Task: estimate the r²SCAN+rVV10 result for monoclinic CrSnSe3 (space group P2_1/m).
Answer: layer work function 5.44 eV, layer thickness between outermost nuclei 6.32 Å, layer spacing in the crystal 9.21 Å and shortest contact between layers 3.78 Å